HSE12 predicts that Pt<sub>2</sub>Ag (P-3m1, No. 164) has a unit cell volume of 47.08 Å³ and a number of atoms in the cell of 3. PBEsol predicts that CdIn2SiO6 (R-3) has a unit cell volume (hexagonal axes, 30 atoms) of 340.7 Å³. r2SCAN predicts that Ti2C (Cmcm) has a unit cell volume (12 atoms) of 157.6 Å³. r2SCAN gives Ti<sub>2</sub>RuNiSb<sub>2</sub> (I-42d, No. 122) a unit cell volume (24 atoms) of 435.5 Å³ and a volume per atom of 18.15 Å³. r2SCAN predicts that Li7Sn (Im-3m) has a unit cell volume (16 atoms) of 300.3 Å³. HSE06+D3 predicts that Hf2TiPtS8 (P2/m) has a cell volume (Z = 1) of 251.4 Å³. PBEsol gives In<sub>2</sub>Al<sub>3</sub>As<sub>5</sub> (I-4m2, No. 119) a cell volume of 497.7 Å³ and a number of atoms in the cell of 20. PBEsol predicts that InGaP<sub>2</sub> (R-3m, No. 166) has a unit-cell volume (hexagonal axes) of 547.6 Å³ and a number of atoms in the cell of 24. MACE-MPA-0 (machine-learned potential) predicts that YScAg<sub>4</sub> (Cmmm, No. 65) has a unit cell volume (12 atoms) of 245.8 Å³. r2SCAN gives SrCaIrRh<sub>3</sub> (R3m, No. 160) a unit-cell volume (hexagonal axes, 18 atoms) of 331.0 Å³ and a volume per atom of 18.39 Å³. PBE gives NiHgPb<sub>4</sub> (I422, No. 97) a unit cell volume of 315.8 Å³, a number of formula units Z of 2 and a volume per atom of 26.32 Å³. GFN1-xTB (tight binding) gives Ga<sub>3</sub>AlN<sub>4</sub> (Amm2, No. 38) a conventional cell volume (16 atoms) of 204.3 Å³. PBEsol predicts that BaY<sub>2</sub>N<sub>2</sub> (I4/mmm, No. 139) has a volume of the unit cell of 217.6 Å³, a number of formula units Z of 2 and a volume per atom of 21.76 Å³. PBEsol gives SrAl<sub>2</sub>PtO<sub>6</sub> (R-3, No. 148) a cell volume V (hexagonal axes, 30 atoms) of 387.1 Å³. LDA predicts that Sr<sub>2</sub>Pb<sub>2</sub>Bi<sub>3</sub>Cl<sub>3</sub> (Cm, No. 8) has a unit-cell volume (Z = 2) of 626.6 Å³ and a volume per atom of 31.33 Å³. MACE-MPA-0 (machine-learned potential) predicts that Ti<sub>2</sub>HgO<sub>2</sub> (P4mm, No. 99) has a conventional cell volume (5 atoms) of 95.08 Å³ and a volume per atom of 19.02 Å³. PET-MAD-S 1.6 (machine-learned potential) predicts that Li6Pb4TaNbN8 (C2) has a cell volume V of 610.4 Å³ and a number of formula units Z of 2. r2SCAN+U predicts that CdMnCrO<sub>4</sub> (P4<sub>1</sub>22, No. 91) has a cell volume V (28 atoms) of 325.9 Å³. r2SCAN predicts that KYO(CO<sub>3</sub>) (P-6m2, No. 187) has a volume of the conventional unit cell (Z = 1) of 96.53 Å³. PET-OMat-S (machine-learned potential) predicts that InVCGe (R3m, No. 160) has a conventional cell volume (hexagonal axes, Z = 3) of 233.7 Å³. LDA predicts that WInOBr4 (C2/m) has a conventional cell volume (14 atoms) of 323.1 Å³. r2SCAN gives La<sub>6</sub>CoSn<sub>2</sub> (Amm2, No. 38) a unit-cell volume of 564.5 Å³ and a number of formula units Z of 2. PET-MAD-S 1.6 (machine-learned potential) gives NiAl3 (I4/mmm) a unit cell volume of 109.2 Å³ and a number of formula units Z of 2. r2SCAN+rVV10 gives SmInSe2 (R-3m) a unit cell volume (hexagonal axes) of 349.2 Å³ and a number of atoms in the cell of 12.